DFT results

TiMoMnAl (F-43m) was studied in r2SCAN meta-GGA, where its ρ equals 6.25 g/cc, its cohesive energy equals 4.47 eV per atom and its density of states at the Fermi level equals 0.647 per eV per atom.

Within DFT (PBEsol), RbVBr6 (C2/m) is found to have a ρ of 3.966 g/cc, a mean distance to the closest neighbouring atom of 2.557 Å, a lattice constant a of 10.22 Å, a unit cell dimension b of 7.195 Å, a length of lattice vector c of 8.652 Å and a ∠(a, c) of the conventional cell of 125.9 degrees.

Within HSE06 hybrid DFT, Ca3Bi2O (Cmcm) is found to have a ρ of 5.70 g/cc and a decomposition energy ΔEd (compound minus competing phases) of 29 meV/atom.

Ga2V3S6 (P-3) was studied in r2SCAN+rVV10, where its ρ equals 4.30 g/cc, its decomposition energy ΔEd (compound minus competing phases) equals 174 meV/atom and its cohesive energy equals 4.52 eV per atom.